At the PBEsol level, FePtCo₆ (#123) shows a cell volume (8 atoms) of 89.32 Å³ and a volume per atom of 11.17 Å³.

At the vdW-DF-cx level, Ga₂SiSe (#43) shows a unit cell volume of 761.9 Å³ and a number of atoms in the cell of 32.

According to PBEsol, GdKO₂ (#166) has a volume of the conventional unit cell (hexagonal axes, Z = 3) of 230.1 Å³.

According to PBE+D3(BJ), TiSnS₄ (#156) has a volume of the unit cell of 123.9 Å³ and a number of atoms in the cell of 6.

According to MACE-MPA-0 (machine-learned potential), AgInSe₂O₈ (#12) has a unit cell volume of 389.2 Å³, a number of atoms in the cell of 24 and a volume per atom of 16.22 Å³.

According to r2SCAN+U, monoclinic KBiFe₂O₅ has a volume of the unit cell (Z = 2) of 271.1 Å³.

At the rev-vdW-DF2 level, MgSnO₂ (#99) shows a volume of the conventional unit cell of 71.82 Å³, a number of atoms in the cell of 4 and a volume per atom of 17.95 Å³.

According to LDA, Cd₃MgSSe₃ (#6) has a conventional cell volume of 207.6 Å³ and a number of formula units Z of 1.

According to r²SCAN, AlRuO3 (Pm-3m) (remark: not the ground state) has a volume of the conventional unit cell of 49.32 Å³ and a number of atoms in the cell of 5.

According to r2SCAN+rVV10, KNaCdTe₂ (#36) has a unit cell volume (Z = 4) of 651.6 Å³ and a volume per atom of 32.58 Å³.

According to LDA, Y₅AlN₆ (#187) has a unit cell volume of 187.0 Å³ and a number of formula units Z of 1.

According to BLYP, AgAu₄Sn (#187) has a conventional cell volume (Z = 1) of 124.9 Å³.

At the PBEsol level, tantalum digermanide (TaGe₂) (#62) shows a unit cell volume (12 atoms) of 199.0 Å³.

According to PBEsol, Ga₃As₂Sb (#119) has a volume of the conventional unit cell of 294.9 Å³ and a number of atoms in the cell of 12.

At the PBEsol level, rock-salt tin(II) telluride shows a unit cell volume of 248.8 Å³ and a number of formula units Z of 4.

According to PET-OMat-S (machine-learned potential), ordered In₀.₅Al₀.₅P₀.₅As₀.₅ (#160) has a cell volume (hexagonal axes) of 598.4 Å³ and a number of atoms in the cell of 24.

At the PBEsol level, BiMg₂ScO₆ (#146) shows a conventional cell volume (hexagonal axes, Z = 3) of 348.9 Å³ and a volume per atom of 11.63 Å³.

According to r²SCAN, Hf₃NbAl₂C₂ (#156) has a unit cell volume (Z = 1) of 127.7 Å³.

According to HSE06, Cu₂InAlTe₄ (#82) has a unit cell volume of 465.6 Å³ and a number of formula units Z of 2.

According to MACE-MPA-0 (machine-learned potential), FePd₆Au (#123) has a volume of the unit cell of 123.3 Å³ and a number of formula units Z of 1.

According to r2SCAN+rVV10, K₂Ru₃Ge₃ (#187) has a unit cell volume of 378.2 Å³ and a number of atoms in the cell of 16.

At the r2SCAN+D4 level, chromium(III) fluoride (CrF₃) (#167) shows a cell volume V (hexagonal axes, 24 atoms) of 275.0 Å³.

At the PET-OMAD-S (machine-learned potential) level, PtAu (P-6m2) shows a unit cell volume (Z = 1) of 31.97 Å³.

At the PBEsol level, Au2In3Sb (R3m) shows a unit-cell volume (hexagonal axes, Z = 3) of 430.8 Å³.